Ba2CaO2F2 (I4/mmm), (001) surface, ending in F over Ba, from the bulk band edges
functional: r²SCAN
surface ionization potential: 3.75 eV

Sc3MoO6 (R-3), (11-20) surface, ending in O over Sc, from the bulk band edges
functional: HSE
surface ionization potential: 4.57 eV

Pb2SnS3, film, in (100) orientation,, slab thickness ca. 8 Å, Miller indices {110} referred to the underlying cubic lattice
functional: r²SCAN+rVV10
ionization potential: 4.62 eV

ordered Mg0.4Zn0.6S (Imm2, No. 44), (100) facet, t_film = 3.9 Å
functional: rMS-RPBEl
surface ionization potential: 6.32 eV

SrHOCl (P6_3mc, No. 186), (11-20) facet, t_film = 8.2 Å
functional: HSE
surface ionization potential: 7.03 eV

TlAs (F-43m, No. 216), (210) facet
functional: r²SCAN
surface ionization potential: 4.43 eV

chalcopyrite CdSiSb2, (110) facet, t_film = 4.5 Å
functional: r²SCAN
surface ionization potential: 5.20 eV

Mg2HgZn2Se5 (I-4m2, No. 119), (100) facet, top layer Mg2HgZn2Se5, then Mg2HgZn2Se5, from the bulk band edges
functional: HSE
surface ionization potential: 6.08 eV

LiCaAs (Pnma, No. 62), (001) facet, t_film = 3.9 Å
functional: MS0
surface ionization potential: 2.81 eV

Ba3Sr3As2P4 (P-62m, No. 189), (10-11) facet, top layer a half-occupied layer of Sr, then Ba, from the bulk band edges
functional: r²SCAN+rVV10
surface ionization potential: 2.77 eV

ScIn(PO4)2 (I-4m2, No. 119), (110) facet, top layer 2 O, then InP, from the bulk band edges
functional: HSE
surface ionization potential: 9.25 eV

celestine (strontium sulfate) (Pnma, No. 62), (100) facet, top layer O, then Sr, from the bulk band edges
functional: HSE
surface ionization potential: 7.12 eV

β-zinc pyrovanadate (C2/m, No. 12), (021) facet, top layer O, then O, from the bulk band edges
functional: HSE
surface ionization potential: 8.82 eV

SbSiTe3 (R-3), (0001) surface
functional: r²SCAN+D3
surface ionization potential: 4.92 eV

KNaO (P4/nmm, No. 129), (001) facet
functional: r²SCAN
surface ionization potential: 1.96 eV

LaAuO3 (P2_1/m, No. 11), (100) facet, t_film = 15.3 Å
functional: HSE
surface ionization potential: 5.20 eV